Simulation summary

Formula, Symmetry, Theory, Magnetic moment [μB per formula unit]
Mo2SbS2, P21/m, PBE, 0.00
BrClOV, C2, r2SCAN+rVV10, 0.00
BIrY, P63/mmc, r2SCAN, 0.00
aluminum potassium sulfate, R-3, r2SCAN, 0.00
palladium(II) sulfate, C2/c, r2SCAN+rVV10, 0.00
Fe2Co, I4/mmm, r2SCAN, 7.4
InMg5Sb4, P-3m1, r2SCAN, 0.00
InLiN4Si2, I-42m, r2SCAN, 0.00